DFT results

Crystal	Symmetry	Theory	Total spin moment [μB per formula unit]
Sr2AuO2I	R-3m	r²SCAN	0.00